DFT results

Calculations on Y2Mn5Co12 (R-3m) with r2SCAN yield a density of 7.52 g/cm³, a cohesive energy of 4.32 eV per atom and an electronic DOS g(E_F) of 0.42 per eV per atom. With GFN1-xTB (tight binding), we obtain for SiGe (P-3m1) (-1.5% [0001] uniaxial strain) a directional harmonic mean hole mass ⟨1/m_h*⟩⁻¹ of 0.246 m₀, a strain energy E_s of 2.125 meV atom⁻¹ and a longitudinal stress in uniaxial tension (+) or compression (−) of -1.944 GPa.